Simulation summary

formula; symmetry; theory; result
CuIn4; Pm-3m; PET-OMat-S (machine-learned potential); "volume of the conventional unit cell 135.8 Å³; number of atoms in the cell 5; volume per atom 27.16 Å³"
Al2Ca12LiNi5O24; #155; r2SCAN; "unit cell volume (hexagonal axes) 1481 Å³; number of formula units Z 3"
AlS; P63mc; PBE+D3(BJ); "cell volume V 342.6 Å³; number of atoms in the cell 16"
CdS2Sn; #156; PET-MAD-S 1.6 (machine-learned potential); "unit cell volume (Z = 1) 103.2 Å³; volume per atom 25.81 Å³"
ZrSe2; R-3m; vdW-DF3-opt1; unit cell volume (hexagonal axes, Z = 3) 230.4 Å³
BiCs2La3Te4; #65; r²SCAN+rVV10; unit cell volume (20 atoms) 820.0 Å³
Ti4Re3Pd; P4/mmm; r2SCAN; "unit cell volume 120.6 Å³; number of formula units Z 1"
hexagonal tungsten monocarbide; -; OFR2; "unit cell volume 20.86 Å³; number of formula units Z 1"
Hg8S6TeSe; Pm; Stillinger-Weber (force field); "volume of the unit cell (16 atoms) 422.8 Å³; volume per atom 26.43 Å³"
Ge4ScV; #22; MACE-MPA-0 (machine-learned potential); "volume of the unit cell 389.6 Å³; number of formula units Z 4; volume per atom 16.23 Å³"
In3O6Sc; #31; r2SCAN; unit-cell volume (Z = 2) 229.1 Å³
CsNiO2; #122; r2SCAN; volume of the conventional unit cell (Z = 4) 280.3 Å³